First-principles data

1. cubic IrAs3(100)/tetragonal PrOCl(001) heterojunction: r2SCAN+rVV10 with HSE06 band edges (remark: 4f levels left out) VBM of IrAs3 relative to PrOCl 2.86 eV, CBM of IrAs3 relative to PrOCl -2.30 eV
2. orthorhombic Y2Cu2Ge3 (Cmcm, No. 63): r2SCAN+rVV10 formation energy per atom -0.70 eV atom⁻¹
3. monoclinic Cu2CdGeTe3Se (Cm, No. 8): DFT-r2SCAN atomic volume 27.2 Å³/atom
4. V3Si2O8 (Pc): r2SCAN+U K/G 1.88, longitudinal elastic wave velocity (vl) 8.64 km/s, speed of sound (transverse waves) 4.82 km/s, mean acoustic wave velocity 5.36 km/s, Debye characteristic temperature 738 K, minimum lattice contribution to the thermal conductivity 2.2 W/m·K
5. MgTa2N3 (P63/mcm): DFT-r2SCAN perceptual lightness L* 72, a* value 2, b* 2, C* (CIELAB color) 3
6. USb (Pm-3m), (110) surface: RPBE ΔE_H (RPBE) -0.16 eV, OH adsorption energy using the revised PBE functional of Hammer, Hansen and Nørskov -1.27 eV, difference in adsorption energy (H minus OH) calculated with the RPBE functional 1.11 eV
7. NaPaNpSe4 (Imma): r2SCAN+rVV10 average volume of sodium atoms by Bader partitioning 10.9 Å^3, average volume of protactinium atoms by Bader partitioning 21.8 Å^3, average volume of neptunium atoms by Bader partitioning 22.3 Å^3, average volume of selenium atoms by Bader partitioning 41.1 Å^3
8. Rb2KIrH6 (Fm-3m): DFT-r2SCAN Vzz at the Rb nucleus 0.00 ×10²¹ V/m², Vzz at the K nucleus 0.00 ×10²¹ V/m², Vzz at the Ir nucleus 0.00 ×10²¹ V/m², Vzz at the H nucleus 1.34 ×10²¹ V/m², H quadrupolar asymmetry parameter ηQ 0.00, absolute value of eQV_zz/h at the hydrogen nucleus 0.093 MHz
9. monoclinic LiAlAs2O7 (C2, No. 5): DFT-r2SCAN calculated band gap 4.32 eV
10. triclinic Y4Zr3O12 (P-1, No. 2): GW (G0W0@r2SCAN) calculated band gap 6.39 eV
11. monoclinic ScOI (C2/m, No. 12), T = 300 K: r2SCAN+rVV10 50% thermal conductivity accumulation frequency 61 1/cm, 90% thermal conductivity accumulation frequency 432 1/cm
12. trigonal KTlAu2Te2 (P-3m1, No. 164), (11-20)-oriented surface, t_film = 4.7 Å: DFT-PBEsol surface electron affinity 3.57 eV
13. rhombohedral KTl2VCl6 (R-3, No. 148): r2SCAN+U+rVV10 electron DOS mass mde 3.4 m_e, effective conduction band density of states (300 K) 1.6e+20 cm⁻³, separation between the lowest conduction band and the next one of the same spin 1.59 eV, spin splitting between the conduction band edges 1.22 eV, hole effective mass 4.6 m_e, m*_DOS,h 7.9 m_e
14. monoclinic BaW2O4(PO4)2 (P21/c, No. 14), temperature: 300: DFT-HSE06 lattice contribution to the thermal conductivity at 300 K, maximum over all directions (Boltzmann transport, HSE06) 4.10 W/m·K, directionally averaged lattice thermal conductivity κL of the isotopically pure crystal at 300 K from the HSE06 phonon BTE 2.58 W/m·K, four-phonon scattering fraction for heat-carrying phonons at 300 K (BTE, HSE06) 11.9 %, Λ50 at 300 K (phonon BTE, HSE06) 15.0 nm, κL along a at 300 K (HSE06, BTE) 4.01 W/m·K, κ_lat along the b axis at 300 K from the phonon Boltzmann equation in HSE06 1.78 W/m·K
15. orthorhombic Li2Ge2S5 (Pmm2, No. 25): r2SCAN+D4 formation energy per atom -0.80 eV atom⁻¹
16. NaAg3ZrTe4 (P-43m): r2SCAN+rVV10 G 5.4 GPa, Young's modulus (Y) 15.4 GPa, Poisson ratio 0.42, calculated density 5.48 g/cc, bulk modulus of elasticity 32.0 GPa, universal anisotropic index 2.2